First-principles data

## monoclinic tantalum vanadium sulfide Ta₃VS₁₀ in Pm, No. 6
PET-MAD-S 1.6 (machine-learned potential) results
unit-cell volume: 327.3 Å³
number of atoms in the cell: 14

## trigonal FePb₂C₆As₆ in P3̄1m, No. 162
rVV10 results
cell volume (15 atoms): 329.3 Å³
volume per atom: 21.95 Å³